Simulation summary

Within r2SCAN, PuZnPN (space group R-3m) is found to have a ħω_p of 1.43 eV, a r.m.s. Fermi speed of 1.41 ×10⁵ m/s, a ρ$_0$ × λ of 40.5 ×10⁻¹⁶ Ω m², a minimum plasma energy ħω_p of 0.96 eV, a largest principal value of ω$_p$ of 1.61 eV and a ρλ along the most favorable axis of 30.8 ×10⁻¹⁶ Ω m².

Sc$_8$Ag$_2$Zn (space group C2/m) was studied in r2SCAN, where its ħω_p equals 0.83 eV, its r.m.s. Fermi speed equals 1.40 ×10⁵ m/s, its ρ$_0$ × λ equals 112 ×10⁻¹⁶ Ω m², its minimum plasma energy ħω_p equals 0.68 eV, its largest principal value of ω$_p$ equals 0.90 eV and its ρλ along the most favorable axis equals 95.6 ×10⁻¹⁶ Ω m².

Within r2SCAN, YRuPtSi$_2$ (space group I$\bar{4}$m2) is found to have a ħω_p of 4.36 eV, a r.m.s. Fermi speed of 5.35 ×10⁵ m/s, a ρ$_0$ × λ of 16.3 ×10⁻¹⁶ Ω m², a minimum plasma energy ħω_p of 3.79 eV, a largest principal value of ω$_p$ of 5.32 eV and a ρλ along the most favorable axis of 12.0 ×10⁻¹⁶ Ω m².

Zr$_2$Zn$_2$Al (space group P4/mbm) was studied in r2SCAN, where its ħω_p equals 3.28 eV, its r.m.s. Fermi speed equals 3.63 ×10⁵ m/s, its ρ$_0$ × λ equals 17.6 ×10⁻¹⁶ Ω m², its minimum plasma energy ħω_p equals 3.09 eV, its largest principal value of ω$_p$ equals 3.62 eV and its ρλ along the most favorable axis equals 13.0 ×10⁻¹⁶ Ω m².

LaInGa (space group Imma) was studied in r2SCAN, where its ħω_p equals 3.62 eV, its r.m.s. Fermi speed equals 5.40 ×10⁵ m/s, its ρ$_0$ × λ equals 21.3 ×10⁻¹⁶ Ω m², its minimum plasma energy ħω_p equals 2.97 eV, its largest principal value of ω$_p$ equals 4.04 eV and its ρλ along the most favorable axis equals 17.0 ×10⁻¹⁶ Ω m².

Within r2SCAN, Ba2BiMgO6 (space group Fm-3m) is found to have a ħω_p of 1.47 eV, a r.m.s. Fermi speed of 1.39 ×10⁵ m/s, a ρ$_0$ × λ of 36.0 ×10⁻¹⁶ Ω m² and a transport spin polarisation of -100 %.

Within r2SCAN, Ca$_3$CuAg (space group P2$_1$/m) is found to have a ħω_p of 3.51 eV, a r.m.s. Fermi speed of 4.63 ×10⁵ m/s, a ρ$_0$ × λ of 19.7 ×10⁻¹⁶ Ω m², a minimum plasma energy ħω_p of 3.18 eV, a largest principal value of ω$_p$ of 3.94 eV and a ρλ along the most favorable axis of 16.3 ×10⁻¹⁶ Ω m².

Zr$_3$NiIrPtAl$_3$ (space group P$\bar{6}$) was studied in r2SCAN, where its ħω_p equals 3.28 eV, its r.m.s. Fermi speed equals 4.17 ×10⁵ m/s, its ρ$_0$ × λ equals 24.6 ×10⁻¹⁶ Ω m², its minimum plasma energy ħω_p equals 0.94 eV, its largest principal value of ω$_p$ equals 5.52 eV and its ρλ along the most favorable axis equals 9.20 ×10⁻¹⁶ Ω m².

Mg$_6$CuIn$_3$ (space group P2$_1$/m) was studied in r2SCAN, where its ħω_p equals 4.73 eV, its r.m.s. Fermi speed equals 7.20 ×10⁵ m/s, its ρ$_0$ × λ equals 17.1 ×10⁻¹⁶ Ω m², its minimum plasma energy ħω_p equals 4.35 eV, its largest principal value of ω$_p$ equals 5.14 eV and its ρλ along the most favorable axis equals 14.7 ×10⁻¹⁶ Ω m².

Within r2SCAN, V$_6$PdGa (space group Pm$\bar{3}$) is found to have a ħω_p of 2.20 eV, a r.m.s. Fermi speed of 1.62 ×10⁵ m/s and a ρ$_0$ × λ of 18.5 ×10⁻¹⁶ Ω m².

HfZrRh2 (space group Amm2) was studied in r2SCAN, where its ħω_p equals 4.19 eV, its r.m.s. Fermi speed equals 4.35 ×10⁵ m/s, its ρ$_0$ × λ equals 12.9 ×10⁻¹⁶ Ω m², its minimum plasma energy ħω_p equals 3.31 eV, its largest principal value of ω$_p$ equals 4.98 eV and its ρλ along the most favorable axis equals 9.28 ×10⁻¹⁶ Ω m².

Within r2SCAN, CaIn6Ga (space group P4/mmm) is found to have a ħω_p of 6.84 eV, a r.m.s. Fermi speed of 10.4 ×10⁵ m/s, a ρ$_0$ × λ of 11.4 ×10⁻¹⁶ Ω m², a minimum plasma energy ħω_p of 6.49 eV, a largest principal value of ω$_p$ of 7.50 eV and a ρλ along the most favorable axis of 9.76 ×10⁻¹⁶ Ω m².

Hf$_3$Ir$_5$ (space group Cmmm) was studied in r2SCAN, where its ħω_p equals 3.70 eV, its r.m.s. Fermi speed equals 4.42 ×10⁵ m/s, its ρ$_0$ × λ equals 17.1 ×10⁻¹⁶ Ω m², its minimum plasma energy ħω_p equals 3.52 eV, its largest principal value of ω$_p$ equals 4.01 eV and its ρλ along the most favorable axis equals 14.6 ×10⁻¹⁶ Ω m².

Within r2SCAN, CaLaPt$_4$ (space group F$\bar{4}$3m) is found to have a ħω_p of 4.46 eV, a r.m.s. Fermi speed of 4.38 ×10⁵ m/s and a ρ$_0$ × λ of 11.8 ×10⁻¹⁶ Ω m².

Within r2SCAN, La$_2$Pd$_4$InAl (space group P$\bar{3}$m1) is found to have a ħω_p of 4.71 eV, a r.m.s. Fermi speed of 6.19 ×10⁵ m/s, a ρ$_0$ × λ of 14.5 ×10⁻¹⁶ Ω m², a minimum plasma energy ħω_p of 3.24 eV, a largest principal value of ω$_p$ of 5.29 eV and a ρλ along the most favorable axis of 11.9 ×10⁻¹⁶ Ω m².

Within r2SCAN, Ca$_6$GaSi$_2$ (space group Immm) is found to have a ħω_p of 2.04 eV, a r.m.s. Fermi speed of 3.09 ×10⁵ m/s, a ρ$_0$ × λ of 52.2 ×10⁻¹⁶ Ω m², a minimum plasma energy ħω_p of 1.08 eV, a largest principal value of ω$_p$ of 3.18 eV and a ρλ along the most favorable axis of 32.2 ×10⁻¹⁶ Ω m².

Within r2SCAN, NbPd$_2$Au$_2$ (space group C2/m) is found to have a ħω_p of 3.41 eV, a r.m.s. Fermi speed of 4.43 ×10⁵ m/s, a ρ$_0$ × λ of 19.9 ×10⁻¹⁶ Ω m², a minimum plasma energy ħω_p of 3.04 eV, a largest principal value of ω$_p$ of 3.82 eV and a ρλ along the most favorable axis of 15.9 ×10⁻¹⁶ Ω m².

Within r2SCAN, Mo3PtCuN (space group P213) is found to have a ħω_p of 1.57 eV, a r.m.s. Fermi speed of 2.03 ×10⁵ m/s and a ρ$_0$ × λ of 41.8 ×10⁻¹⁶ Ω m².

Mg$_3$Rh$_2$PtIn$_3$ (space group P$\bar{6}$2m) was studied in r2SCAN, where its ħω_p equals 4.51 eV, its r.m.s. Fermi speed equals 5.88 ×10⁵ m/s, its ρ$_0$ × λ equals 15.1 ×10⁻¹⁶ Ω m², its minimum plasma energy ħω_p equals 3.88 eV, its largest principal value of ω$_p$ equals 4.79 eV and its ρλ along the most favorable axis equals 14.0 ×10⁻¹⁶ Ω m².

Ag$_2$BiSbTe$_4$ (space group P2/m) was studied in r2SCAN+rVV10, where its ħω_p equals 1.59 eV, its r.m.s. Fermi speed equals 4.37 ×10⁵ m/s, its ρ$_0$ × λ equals 90.8 ×10⁻¹⁶ Ω m², its minimum plasma energy ħω_p equals 1.52 eV, its largest principal value of ω$_p$ equals 1.70 eV and its ρλ along the most favorable axis equals 81.2 ×10⁻¹⁶ Ω m².

Zr$_3$WFe$_8$ (space group R3m) was studied in r2SCAN, where its ħω_p equals 2.72 eV, its r.m.s. Fermi speed equals 2.75 ×10⁵ m/s, its ρ$_0$ × λ equals 20.2 ×10⁻¹⁶ Ω m², its minimum plasma energy ħω_p equals 2.65 eV, its largest principal value of ω$_p$ equals 2.75 eV and its ρλ along the most favorable axis equals 19.4 ×10⁻¹⁶ Ω m².

Within r2SCAN, Au$_2$PdAl (space group P4/mmm) is found to have a ħω_p of 6.53 eV, a r.m.s. Fermi speed of 7.32 ×10⁵ m/s, a ρ$_0$ × λ of 9.54 ×10⁻¹⁶ Ω m², a minimum plasma energy ħω_p of 5.42 eV, a largest principal value of ω$_p$ of 7.02 eV and a ρλ along the most favorable axis of 9.02 ×10⁻¹⁶ Ω m².

Ti$_2$Pd$_3$Au$_2$ (space group C2/m) was studied in r2SCAN, where its ħω_p equals 3.27 eV, its r.m.s. Fermi speed equals 3.20 ×10⁵ m/s, its ρ$_0$ × λ equals 16.1 ×10⁻¹⁶ Ω m², its minimum plasma energy ħω_p equals 2.88 eV, its largest principal value of ω$_p$ equals 3.52 eV and its ρλ along the most favorable axis equals 14.2 ×10⁻¹⁶ Ω m².

YZnAl (space group C2/m) was studied in r2SCAN, where its ħω_p equals 3.55 eV, its r.m.s. Fermi speed equals 4.72 ×10⁵ m/s, its ρ$_0$ × λ equals 19.6 ×10⁻¹⁶ Ω m², its minimum plasma energy ħω_p equals 3.33 eV, its largest principal value of ω$_p$ equals 3.92 eV and its ρλ along the most favorable axis equals 16.9 ×10⁻¹⁶ Ω m².

Within r2SCAN, SrMg$_9$Au$_2$ (space group I4$_1$/amd) is found to have a ħω_p of 3.45 eV, a r.m.s. Fermi speed of 4.76 ×10⁵ m/s, a ρ$_0$ × λ of 21.7 ×10⁻¹⁶ Ω m², a minimum plasma energy ħω_p of 2.50 eV, a largest principal value of ω$_p$ of 3.83 eV and a ρλ along the most favorable axis of 18.2 ×10⁻¹⁶ Ω m².

Y$_4$ZnAl (space group P4/mmm) was studied in r2SCAN, where its ħω_p equals 2.21 eV, its r.m.s. Fermi speed equals 3.02 ×10⁵ m/s, its ρ$_0$ × λ equals 31.7 ×10⁻¹⁶ Ω m², its minimum plasma energy ħω_p equals 1.44 eV, its largest principal value of ω$_p$ equals 2.51 eV and its ρλ along the most favorable axis equals 25.2 ×10⁻¹⁶ Ω m².

Within r2SCAN+rVV10, Sr$_6$As$_3$O$_2$ (space group I4/mmm) is found to have a ħω_p of 1.56 eV, a r.m.s. Fermi speed of 2.25 ×10⁵ m/s, a ρ$_0$ × λ of 47.8 ×10⁻¹⁶ Ω m², a minimum plasma energy ħω_p of 0.73 eV, a largest principal value of ω$_p$ of 1.84 eV and a ρλ along the most favorable axis of 34.8 ×10⁻¹⁶ Ω m².

Within r2SCAN, Cr4P3 (space group C2/m) is found to have a ħω_p of 1.39 eV, a r.m.s. Fermi speed of 1.51 ×10⁵ m/s, a ρ$_0$ × λ of 42.3 ×10⁻¹⁶ Ω m², a minimum plasma energy ħω_p of 1.32 eV, a largest principal value of ω$_p$ of 1.52 eV and a ρλ along the most favorable axis of 37.0 ×10⁻¹⁶ Ω m².

Ca$_2$NiZn$_2$P$_3$ (space group P6$_3$/mmc) was studied in r2SCAN, where its ħω_p equals 2.70 eV, its r.m.s. Fermi speed equals 4.48 ×10⁵ m/s, its ρ$_0$ × λ equals 35.7 ×10⁻¹⁶ Ω m², its minimum plasma energy ħω_p equals 0.25 eV, its largest principal value of ω$_p$ equals 3.30 eV and its ρλ along the most favorable axis equals 23.9 ×10⁻¹⁶ Ω m².

Y$_3$Rh$_2$Sn$_7$ (space group Cmmm) was studied in r2SCAN, where its ħω_p equals 3.85 eV, its r.m.s. Fermi speed equals 5.30 ×10⁵ m/s, its ρ$_0$ × λ equals 19.1 ×10⁻¹⁶ Ω m², its minimum plasma energy ħω_p equals 2.45 eV, its largest principal value of ω$_p$ equals 4.41 eV and its ρλ along the most favorable axis equals 15.1 ×10⁻¹⁶ Ω m².

Within r2SCAN, MoGa$_5$ (space group P6$_3$22) is found to have a ħω_p of 3.90 eV, a r.m.s. Fermi speed of 8.22 ×10⁵ m/s, a ρ$_0$ × λ of 27.1 ×10⁻¹⁶ Ω m², a minimum plasma energy ħω_p of 3.01 eV, a largest principal value of ω$_p$ of 4.28 eV and a ρλ along the most favorable axis of 23.0 ×10⁻¹⁶ Ω m².

SrAg$_2$In (space group Pnma) was studied in r2SCAN, where its ħω_p equals 2.89 eV, its r.m.s. Fermi speed equals 4.84 ×10⁵ m/s, its ρ$_0$ × λ equals 31.5 ×10⁻¹⁶ Ω m², its minimum plasma energy ħω_p equals 2.08 eV, its largest principal value of ω$_p$ equals 3.54 eV and its ρλ along the most favorable axis equals 22.7 ×10⁻¹⁶ Ω m².